Q: What does GGA-PBEsol give for HfMo2N3 (P-6m2)?
A: The volume of the conventional unit cell (Z = 2) is 124.7 Å³.

Q: What does r²SCAN give for rock-salt LaS (Fm-3m)?
A: The conventional cell volume (Z = 4) is 204.2 Å³.

Task: estimate the r²SCAN result for MgAuIn (F-43m, #216).
Answer: volume of the unit cell (12 atoms) 268.6 Å³ and volume per atom 22.38 Å³

Q: What does PET-OMAD-S (machine-learned potential) give for MgCdZnSnS4 (I-4, #82)?
A: The unit cell volume is 389.2 Å³ and the number of formula units Z is 2.

Task: estimate the MACE-MPA-0 (machine-learned potential) result for La2CoZrO6 (Fm-3m, #225) (remark: not the ground state).
Answer: unit-cell volume (Z = 4) 531.4 Å³

Task: estimate the PET-OMAD-S (machine-learned potential) result for TaWMo2As4 (Pmm2).
Answer: volume of the unit cell 128.8 Å³, number of atoms in the cell 8 and volume per atom 16.09 Å³

Q: What does HSE give for Pt2GaSn (Fdd2, #43)?
A: The conventional cell volume (64 atoms) is 1175 Å³.

Q: What does r²SCAN give for Na2Ag(CN)3 (Cm, #8)?
A: The unit cell volume (18 atoms) is 303.7 Å³ and the volume per atom is 16.87 Å³.

Q: What does PET-OMat-S+D3(BJ) (machine-learned potential) give for GaAlP2 (R3m, #160)?
A: The conventional cell volume (hexagonal axes) is 242.6 Å³ and the number of atoms in the cell is 12.

Q: What does r²SCAN give for LiMgAlF6 (P-31c)?
A: The unit-cell volume (Z = 2) is 175.9 Å³ and the volume per atom is 9.770 Å³.

Q: What does GGA-PBEsol give for PuPt (Pm-3m, #221)?
A: The unit cell volume is 41.17 Å³, the number of atoms in the cell is 2 and the volume per atom is 20.58 Å³.

Q: What does r²SCAN give for Cd3NiCr8S16 (Cc)?
A: The cell volume (112 atoms) is 2099 Å³ and the volume per atom is 18.74 Å³.

Task: estimate the DFT-LDA result for RbIF8 (Amm2, #38).
Answer: cell volume (20 atoms) 279.0 Å³

Task: estimate the GGA-PBEsol result for AgCoO2 (R-3m, #166).
Answer: volume of the conventional unit cell (hexagonal axes) 124.3 Å³, number of formula units Z 3 and volume per atom 10.36 Å³

Q: What does r²SCAN give for LaRhCuGa2 (P4/nmm, #129)?
A: The volume of the conventional unit cell (Z = 2) is 184.6 Å³ and the volume per atom is 18.46 Å³.

Q: What does TPSS give for Fe2NiGa (F-43m)?
A: The unit cell volume (Z = 4) is 184.8 Å³.